At the HSE03 level, MoTa₄ [R3̄m, No. 166] shows a density of electronic states g(E) within roughly 0.2 eV on either side of the Fermi level of 0.905 states/eV per atom. At the r2SCAN+DMFT at 600 K with a fixed double counting level, Y3RuGe2 [Pnma] shows a magnetic-ion share of the DMFT DOS at the gap edge where that share is smaller (0 if gapless or if a wide band sets the gap) of 0.00 %. At the r2SCAN meta-GGA level, AgAl₂Y₅ [I4/mcm, No. 140] shows a bare intraband plasma frequency ħω_p of 1.51 eV, a minimum Drude plasma frequency over polarization directions of 1.41 eV, a lowest plasmon frequency of 12.45 eV, a plasmonic figure of merit −ε′/ε″ at 633 nm of 0.84, a solar absorptivity of the opaque material of 40 % and a visible transmittance T_vis at a film thickness of 10 nm of 45 %. According to r2SCAN+rVV10, CsNbS₂Se [P1̄, No. 2] has a theoretical band gap of 0.0 eV. At the r2SCAN meta-GGA level, Pt3AuSn6 [R-3m] shows a compression modulus of 104 GPa. At the HSE06 hybrid DFT level, ordered InP₀.₅Sb₀.₅ [Cm, No. 8] shows an effective mass of electrons of 0.04 m₀. According to r2SCAN+rVV10, the 119Sn Mössbauer spectrum of Ac₂O₂Sn [I4/mmm, No. 139] has a Sn isomer shift δ (vs. CaSnO₃ or SnO₂) of 2.31 mm/s, a quadrupole splitting ΔEQ of Sn of 3.77 mm/s, a tin electric field gradient (Vzz) of -45.4 ×10²¹ V/m² and an EFG asymmetry parameter η at the Sn site of 0.00. At the r2SCAN with HSE06 band edges level, a magnesium-for-yttrium substitution in yttrium cyanamide [R3̄c, No. 167] (in equilibrium with the phases into which the crystal would decompose) (remark: further charges may be stable) shows a formation energy at the VBM for charge state 0 of 2.80 eV and a formation energy at the VBM for charge state -1 of 4.06 eV. At the r2SCAN meta-GGA level, B2 InNi (111) (a half layer of Ni termination above In) shows a workfunction of 4.5 eV. At the r2SCAN meta-GGA level, Ag₄BaF₁₂ [Im3̄m, No. 229] shows a G-modulus of 27.2 GPa, a Young's modulus of 73.1 GPa, a transverse contraction ratio of 0.35, a density ρ of 4.47 g cm⁻³, a bulk modulus (K) of 79.1 GPa and a Ranganathan–Ostoja-Starzewski anisotropy index of 1.4. At the r2SCAN meta-GGA level, Al₅GaPd₆ [Immm, No. 71] shows a reflectance at a wavelength of 450 nm of 29 %, a reflectance at a wavelength of 550 nm of 35 %, a reflectance at a wavelength of 633 nm of 87 % and a reflectance at a wavelength of 650 nm of 90 %. At the r2SCAN+rVV10 level, a chemically disordered alloy of CdTe₀.₉S₀.₁ [P6₃mc, No. 186] shows a V/N of 34 Å3/atom. According to r2SCAN meta-GGA, Ru₅Sc₆ [Immm, No. 71] has a compression modulus of 122 GPa. At the r2SCAN shifted to the HSE06 gap level, cadmium monoxide [P4₂/mnm, No. 136] shows a theoretical E_onset − Eg of 0.00 eV, a lowest photon energy with direct absorption coefficient α_dir ≥ 10 μm⁻¹ of 1.72 eV, an α_dir(589 nm) of 12 per μm and a limiting efficiency of a 0.5-micrometre-thick solar cell based on the direct absorption spectrum of 32.8 %. According to DFT (PBEsol), As₅B₆Sb [Cm, No. 8] (+2% biaxial strain in the (001) plane, other dimensions held) has a hole conductivity effective mass (directional harmonic mean) of 0.241 m₀, an energy difference ΔE with respect to the unstrained lattice of 11.28 meV per atom and a direction-averaged in-plane stress σip (positive for tension) of 6.100 GPa. At the r2SCAN with HSE06 band edges level, an indium-for-zinc substitution in wurtzite zinc monoselenide (in the growth that favours it most) (remark: further charges may be stable) shows a defect formation energy at mid-gap of 0.16 eV. At the r2SCAN+rVV10 level, Cs3KNa2As2 [P3m1] shows an energy above the ground-state hull of 12 meV per atom, an E_coh of 1.94 eV per atom and a density ρ of 3.51 g cm⁻³. At the r2SCAN+rVV10 level, potassium tetraoxorhenate(VII) [P2₁/c, No. 14] shows a compression modulus of 19 GPa. Measurements on KReO4 (I41/a) find a bulk modulus of 18 GPa. At the r2SCAN+rVV10 level, NpRb₂Se₆Y₂ [C2/m, No. 12] shows a nearest-neighbour Np–Se distance of 2.83 Å, a nearest-neighbour Y–Se distance of 2.87 Å and a nearest-neighbour Rb–Se distance of 3.43 Å. At the r2SCAN+rVV10 level, Pnnm Pd₂B(010) on a Cmce Ba₅Sb₄(100) substrate (remark: this method failed a lab check: work of separation) shows an ideal work of separation of 1.64 J/m². At the r2SCAN meta-GGA level, NiSiTa₂ [Amm2, No. 38] shows an ε2 at 3 eV excluding the intraband (Drude) term of 16 and an ε2 at 5 eV excluding the intraband (Drude) term of 12. According to r2SCAN+rVV10, ordered Mg₀.₂₅Hg₀.₇₅Se (100) [P4̄3m, No. 215] has a valence band maximum below the vacuum level of 5.8 eV. At the r2SCAN with HSE06 band edges level, an oxygen-for-arsenic substitution in ordered AlSb₀.₁₂₅As₀.₈₇₅ [F4̄3m, No. 216] (site 24g at 0.5 0.25 0.25, in the growth that favours it most) (remark: further charges may be stable) shows a formation energy at the VBM for charge state +1 of 1.99 eV, a formation energy at the VBM for charge state 0 of 2.91 eV and a formation energy at the VBM for charge state -1 of 3.82 eV. According to r2SCAN meta-GGA, iridium(IV) fluoride (001) [Fdd2, No. 43] (2 F termination above IrF₂, from the bulk band edges) has a conduction band minimum below the vacuum level of 8.4 eV. At the r2SCAN+U level, FeNd₃O₆ [Cmc2₁, No. 36] shows an iron electric field gradient (Vzz) of -4.68 ×10²¹ V/m² and an EFG asymmetry parameter η at the Fe site of 0.23. According to HSEsol, O₄SeTe [Ima2, No. 46] has a net magnetization of 0.0 μB/atom. At the r2SCAN+rVV10 with HSE06 band edges level, C2/m As₂Te₃(201) covered by P4̄m2 CdZnTe₂(001) [zincblende (100)] shows a valence band offset ΔEv (positive if lower in As₂Te₃) of 0.28 eV and a conduction band offset ΔEc (positive if lower in As₂Te₃) of 1.14 eV. At the r2SCAN meta-GGA level, the (10-10) surface of anti-CdI2-type Ti2O [P-3m1] (ending in O over Ti) shows a workfunction of 4.6 eV. At the r2SCAN meta-GGA level, AlGa₂MnS₆ [C2/c, No. 15] shows an elastic constant C44 of 48.5 GPa, an elastic constant C55 of 42.4 GPa, an elastic constant C66 of 29.9 GPa, an elastic constant C15 of 0.8 GPa, an elastic constant C25 of 12.4 GPa and an elastic constant C35 of -16.1 GPa. At the WC level, BiCu₂InNi₂ [P6̄m2, No. 187] shows a theoretical band gap of 0.0 eV. At the r2SCAN+U level, Ni₄O₅Zn (105) [Immm, No. 71] (Ni4O5Zn termination above Ni4O5Zn) shows a surface energy γ of 1.1 J/m². According to r2SCAN+SOC, holes in Zr2Ni2AlSb [I-42d] (remark: The undoped crystal's own electrons and holes change the coefficient by 10 μV/K or more up to 10¹⁹ per cm³ at 600 K and up to 10²⁰ at 900 K, and the second set's often at heavier doping and lower temperature too. Those values, of which some even have their sign reversed, hang on the gap, and on giving electrons and holes the same relaxation time. HSE06 gives these bands a gap of 0.71 eV) has a maximum power factor divided by relaxation time at 300 K of 23 ×10¹⁰ W/(m K² s), a maximum power factor divided by relaxation time at 600 K of 36 ×10¹⁰ W/(m K² s) and a maximum power factor divided by relaxation time at 900 K of 40 ×10¹⁰ W/(m K² s).